Calculated properties

We ran r²SCAN+SOC on cobalt monoaluminide [#198] and found that its unit cell volume is 94.11 Å³ and its number of atoms in the cell is 8. When the magnesium mercury telluride MgHg3Te4 [#121] is calculated with r²SCAN+rVV10, the unit cell volume is 550.1 Å³ and the number of formula units Z is 2. We ran BEEF-vdW on Ba4PtLi [C2/m] and found that its volume of the unit cell (Z = 2) is 616.2 Å³ and its volume per atom is 51.35 Å³. When Ir6LiAl5 intermetallic [#65] is calculated with DFT (PBEsol), the unit cell volume (Z = 2) is 314.5 Å³. We ran DFT (r2SCAN) on Fe3NiAl4 intermetallic [#10] and found that its volume of the unit cell (8 atoms) is 98.32 Å³. When the barium gadolinium copper telluride BaGdCuTe3 [#63] is calculated with PBE+U, the unit cell volume (Z = 4) is 772.3 Å³. When the indium aluminum arsenide In6AlAs7 [#160] is calculated with PET-OMAD-S (machine-learned potential), the cell volume (hexagonal axes) is 1154 Å³, the number of atoms in the cell is 42 and the volume per atom is 27.47 Å³. We ran DFT (r2SCAN) on Zn [P-3m1] and found that its conventional cell volume is 73.25 Å³ and its number of atoms in the cell is 5. We ran PET-MAD-S 1.6 (machine-learned potential) on Al7GaAs8 [Pm] and found that its volume of the conventional unit cell is 366.4 Å³, its number of atoms in the cell is 16 and its volume per atom is 22.90 Å³. We ran DFT (PBEsol) on the lithium scandium rhodium germanide LiScRhGe [#216] and found that its unit cell volume is 234.1 Å³ and its number of atoms in the cell is 16. We ran MACE-MPA-0 (machine-learned potential) on AlGa7N6Sb2 [#6] and found that its unit cell volume is 250.1 Å³ and its number of atoms in the cell is 16. When costibite cobalt sulfoantimonide is calculated with DFT (PBEsol), the unit cell volume is 98.62 Å³, the number of atoms in the cell is 6 and the volume per atom is 16.44 Å³. When RbCrS2O8 [#147] is calculated with r²SCAN+U, the volume of the unit cell is 167.2 Å³ and the number of atoms in the cell is 12. When Ge3Si5 [#160] is calculated with DFT (PBE), the unit cell volume (hexagonal axes) is 517.6 Å³, the number of formula units Z is 3 and the volume per atom is 21.57 Å³. We ran DFT (r2SCAN) on hcp elemental rhodium [#194] and found that its unit-cell volume is 27.63 Å³, its number of atoms in the cell is 2 and its volume per atom is 13.82 Å³. We ran MACE-MPA-0 (machine-learned potential) on Sn4S5Se3 [#8] and found that its unit cell volume is 608.0 Å³ and its number of atoms in the cell is 24.